Calculated properties

r2SCAN+rVV10 gives BiUS4 in P2/m, no. 10 an E above hull of 58 meV/atom, an E_coh per atom of 4.53 eV/atom, a mass per unit volume of 5.91 g/cm³ and a DFT+SOC formation energy of -1.007 eV/atom.